First-principles data

- Ga4N3P [P3m1]: HSE06 conventional cell volume 106.6 Å³, number of formula units Z 1
- strontium disilicide (SrSi₂) [I4₁/amd, tetragonal]: SevenNet-l3i5 (machine-learned potential) unit cell volume (Z = 4) 274.8 Å³
- Ir4Co [I4/m]: PBEsol unit cell volume (Z = 2) 133.9 Å³
- WCo₄Al₃ [I4/mmm, tetragonal]: PBEsol unit-cell volume 190.3 Å³, number of formula units Z 2
- B2 LuIr [Pm-3m]: LAK unit cell volume 38.53 Å³, number of formula units Z 1
- Zn₂Sn₂GeO₈ [C2/m, monoclinic]: r2SCAN unit cell volume (26 atoms) 325.3 Å³
- Ca4AsBr5 [Cmmm]: r2SCAN conventional cell volume 618.0 Å³, number of atoms in the cell 20
- PtRu [R3̄m, rhombohedral]: PET-OMat-S (machine-learned potential) cell volume (hexagonal axes) 87.84 Å³, number of atoms in the cell 6